Simulation summary

formula, space group, theory, result
TlCu2MnS4, No. 121, r2SCAN meta-GGA, nearest-neighbour bond length d(Cu–S) 2.29 Å; nearest-neighbour bond length d(Mn–S) 2.35 Å; nearest-neighbour bond length d(Tl–S) 2.57 Å
ScIn2F5, No. 15, r2SCAN meta-GGA, nearest-neighbour bond length d(Sc–F) 2.00 Å; nearest-neighbour bond length d(In–F) 2.31 Å
MgAlB4, No. 191, r2SCAN meta-GGA, nearest-neighbour B–B distance 1.75 Å; nearest-neighbour bond length d(Al–B) 2.35 Å; nearest-neighbour bond length d(Mg–B) 2.50 Å
La4Cu5As8, No. 38, r2SCAN meta-GGA, nearest-neighbour bond length d(Cu–As) 2.47 Å; nearest-neighbour bond length d(La–As) 3.11 Å
Er2CoAl3, No. 194, r2SCAN meta-GGA, nearest-neighbour bond length d(Co–Al) 2.64 Å; nearest-neighbour bond length d(Er–Al) 3.09 Å
Sr2MgP2, No. 36, r2SCAN+rVV10, nearest-neighbour bond length d(Mg–P) 2.57 Å; nearest-neighbour bond length d(Sr–P) 2.97 Å
KGaThBr6, P-31c, r2SCAN+rVV10, nearest-neighbour bond length d(Th–Br) 2.84 Å; nearest-neighbour bond length d(Ga–Br) 3.07 Å; nearest-neighbour bond length d(K–Br) 3.25 Å
Nd2Bi, No. 139, r2SCAN+rVV10, nearest-neighbour Nd–Nd distance 3.25 Å; nearest-neighbour bond length d(Nd–Bi) 3.28 Å
Rb2MnGeI6, No. 1, r2SCAN+U+rVV10, nearest-neighbour bond length d(Mn–I) 2.67 Å; nearest-neighbour bond length d(Ge–I) 2.70 Å; nearest-neighbour bond length d(Rb–I) 3.55 Å
RbCu2NiCl8, No. 147, r2SCAN+U+rVV10, nearest-neighbour bond length d(Cu–Cl) 2.18 Å; nearest-neighbour bond length d(Ni–Cl) 2.37 Å; nearest-neighbour bond length d(Rb–Cl) 3.42 Å
Tl3PmDy2S6, No. 12, r2SCAN+rVV10, nearest-neighbour bond length d(Dy–S) 2.74 Å; nearest-neighbour bond length d(Pm–S) 2.81 Å; nearest-neighbour bond length d(Tl–S) 3.18 Å
CsK3U2Te6, No. 12, r2SCAN+rVV10, nearest-neighbour bond length d(U–Te) 3.07 Å; nearest-neighbour bond length d(K–Te) 3.34 Å; nearest-neighbour bond length d(Cs–Te) 3.59 Å